MnPt₄CoNi₃ (Imm2, no. 44) by r²SCAN → net moment 1.00 μB per atom
T2-MgAl₂C₂ by r2SCAN+rVV10 → net moment 0.00 μB per atom
HfRuSi (P-62m, no. 189) by r²SCAN → net moment 0.00 μB per atom
LiCo₂GaSe₄ (I-42m, no. 121) by r²SCAN → net moment 0.00 μB per atom